First-principles data

r2SCAN+rVV10 predicts that C2H14F4O5SZr (space group P-1, no. 2) has an E_hull of 53 meV atom⁻¹, an atomisation energy per atom of 4.13 eV/atom and a crystal density of 2.14 g/cc.
HSE06 gives InAl4AsPSb3 (space group P1) (P1 order with 60% unlike pairs) a crystal density of 4.289 g/cc, a mean NN distance of 2.531 Å, a unit cell dimension a of 7.307 Å, a b of 8.478 Å and a c of 9.498 Å.
HSE06 gives Sn on Bi's site in alpha-Bi2O3 (space group P21/c) (site 4e at 0.02 0.18 0.36) a (−1/+1) level relative to the valence band maximum of 2.06 eV and a (−1/+1) level's depth below the conduction band minimum of 1.31 eV.
SevenNet-0+D3(BJ) (machine-learned potential) predicts that HgMg4O6Zn (space group P-3m1, no. 164) has a lowest q = 0 optical phonon frequency ν_opt (minus sign if imaginary) of -45.52 1/cm.
SevenNet-l3i5 (machine-learned potential) predicts that ScLuO3 (space group P-6m2) has a G_H of 54.37 GPa, a VRH-averaged elastic modulus E of 144.2 GPa, a C11 of 207.5 GPa, a C12 of 119.8 GPa, a C13 of 46.47 GPa and a C33 of 425.0 GPa.
r2SCAN predicts that Ge2SrZn2 (space group P4/nmm, no. 129) has a volume-normalised absorption cross-section of a small spherical particle in water over 400–700 nm of 11 μm²/μm³ and a volume-normalised absorption cross-section of a small spherical particle in water over 700–1350 nm of 7.3 μm²/μm³.
r2SCAN with spin–orbit coupling predicts that conduction electrons in SrTe2 (space group I4/mcm, no. 140) (remark: The undoped crystal's own electrons and holes change the coefficient by 10 μV/K or more up to 10¹⁸ per cm³ at 600 K and up to 10¹⁹ at 900 K, and the second set's often at heavier doping and lower temperature too. Those values hang on the gap, and on giving electrons and holes the same relaxation time. r2SCAN usually makes a gap too narrow. HSE06 gives these bands a gap of 0.84 eV) has a Seebeck coefficient S at T = 900 K and doping concentration 1e+18 cm⁻³ of -72 uV/K, a Seebeck coefficient S at T = 900 K and doping concentration 1e+19 cm⁻³ of -288 uV/K, a Seebeck coefficient S at T = 900 K and doping concentration 1e+20 cm⁻³ of -371 uV/K and a Seebeck coefficient S at T = 900 K and doping concentration 1e+21 cm⁻³ of -187 uV/K.
r2SCAN with spin–orbit coupling predicts that conduction electrons in B2BaO7Sb2 (space group R32, no. 155) has a Seebeck coefficient S at room temperature and doping concentration 1e+18 cm⁻³ of -592 uV/K, a Seebeck coefficient S at room temperature and doping concentration 1e+19 cm⁻³ of -394 uV/K, a Seebeck coefficient S at room temperature and doping concentration 1e+20 cm⁻³ of -196 uV/K and a Seebeck coefficient S at room temperature and doping concentration 1e+21 cm⁻³ of -38 uV/K.
r2SCAN+rVV10 with HSE06 band edges predicts that a substitutional tin impurity at the indium site in Al4InSb5 (space group Imm2, no. 44) has a ZPL for capture of a valence-band hole (initial charge state 0) of 1.14 eV, a lattice relaxation energy for hole capture by the 0 charge state of 0.12 eV, an average vibrational quantum for hole capture by a center of charge 0 of 22 meV, a lower-bound estimate of the Huang–Rhys parameter S for hole trapping in charge state 0 of 5.5, a classical barrier ΔE_b for non-radiative hole capture in the 0 charge state of 2.06 eV and a peak emission energy E_em for hole capture at charge 0 (if radiative) of 1.01 eV.
r2SCAN with HSE06 band edges gives antisite sulfur on the nitrogen sublattice in sodalite-type Mg4N12P6S a ZPL for capture of a valence-band hole (initial charge state -1) of 3.90 eV, a lattice relaxation energy for hole capture by the -1 charge state of 1.33 eV, an average vibrational quantum for hole capture by a center of charge -1 of 75 meV, a classical barrier ΔE_b for non-radiative hole capture in the -1 charge state of 1.23 eV, a peak emission energy E_em for hole capture at charge -1 (if radiative) of 2.56 eV and a spectral width of the emission at room temperature (h⁺ capture, initial q = -1) of 0.79 eV.
PET-OMat-S+D3(BJ) (machine-learned potential) gives N3WY (space group R3c, no. 161) (external pressure of 2.5 GPa) a mean atomic volume of 12.0 Å³ per atom.
r2SCAN+rVV10 predicts that Br8Ge3Sn (space group R-3m, no. 166) has a conduction-band effective mass of 0.43 m₀.
HSE06 gives GeLiPr (space group P-62m, no. 189) a c-axis Seebeck coefficient α_c (undoped, T = 600 K) of -48 uV/K and a c-axis Seebeck coefficient α_c (undoped, T = 900 K) of -43 uV/K.
r2SCAN predicts that AlInO6Zn3 (space group R3m, no. 160) has a largest electro-optic tensor element r_ij of 0.89 pm/V, a largest product of the cubed refractive index and the Pockels coefficient of 6.58 pm/V and a maximum electro-optic figure of merit n³r/ε (ε along the field) of 0.66 pm/V.
r2SCAN+rVV10 with HSE06 band edges gives a selenium vacancy in BSe3Tl3 (space group P2_1/m, no. 11) (crystallographic site 4f, (x, y, z) = (0.25, 0.58, 0.17)) (remark: further charges may be stable) a (0/+2) level relative to the valence band maximum of 0.98 eV and a (0/+2) level's depth below the conduction band minimum of 0.26 eV.
r2SCAN predicts that NbO9P3 (space group Cc, no. 9) has a mean Bader basin volume V_Bader of Nb of 12.9 Å3, a mean Bader basin volume V_Bader of P of 2.9 Å3 and a mean Bader basin volume V_Bader of O of 16.7 Å3.
r2SCAN gives RuSeSn (space group P2_1/c, no. 14) a second-order elastic constant C44 of 29.6 GPa, a second-order elastic constant C55 of 28.3 GPa, a second-order elastic constant C66 of 54.5 GPa, a second-order elastic constant C15 of 13.6 GPa, a second-order elastic constant C25 of -11.1 GPa and a second-order elastic constant C35 of -20.3 GPa.
r2SCAN+U and HSE06 predicts that F8In2Mn (space group C2/m, no. 12) has an optical dielectric constant of 2.29, a lattice contribution to the static dielectric constant of 5.15, an index of refraction (n) of 1.51, an optical anisotropy Δn of 0.058, a below-gap reflectance of 0.042 and an electronic polarisability of 10.6 Å³ per formula unit.
r2SCAN predicts that the Al–InGaP2(001) interface has an interface energy per unit area of 0.280 J m-2.
PBE0 predicts that the oxygen self-interstitial complexed with the oxygen self-interstitial in HfO4Zr (space group Pc, no. 7) (ordered alloy) has a (0/+2) level relative to the valence band maximum of 1.47 eV.
r2SCAN shifted to the HSE06 gap with spin–orbit coupling predicts that CaBi2Se4 (space group Cmcm) has a refractive index in the long-wavelength limit of 4.07, an optical dielectric constant of 16.6, a refractive index at a wavelength of 589 nm of 4.37, a long-wavelength birefringence of 0.386, an optical anisotropy Δn (589 nm) of 0.230 and an energy at which direct absorption first reaches 1 per micrometre of 0.69 eV.
HSE06 gives C3H10Cl5Hg2N (space group P-1) a calculated bandgap of 4.16 eV.
r2SCAN gives BaSn2O3 (space group Pnn2) a 5p orbital population per Ba atom (occupied states) of 5.9, a DOS-weighted average of E − E_VBM over occupied Ba 5p states of -12.42 eV, a 5s orbital population per Sn atom (occupied states) of 1.4, a DOS-weighted average of E − E_VBM over occupied Sn 5s states of -5.26 eV, a 5p orbital population per Sn atom (occupied states) of 1.4 and a DOS-weighted average of E − E_VBM over occupied Sn 5p states of -3.30 eV.
r2SCAN predicts that a substitutional zirconium impurity at the aluminum site complexed with a substitutional titanium impurity at the aluminum site in sapphire (Al2O3) has a (+1/+2) level relative to the valence band maximum of 3.05 eV, a (0/+1) level relative to the valence band maximum of 4.19 eV, a (−1/0) level relative to the valence band maximum of 5.53 eV and a (−2/−1) level relative to the valence band maximum of 6.91 eV.